Simulation summary

Crystal; Space group; Method; Collinear spin Hall conductivity from r2SCAN with spins parallel to the spin current [ħ/e S/cm]; r2SCAN SHC [ħ/e S/cm]
Hf3CuN; Cmcm; r2SCAN, intrinsic part, bands filled at 300 K; 168; -42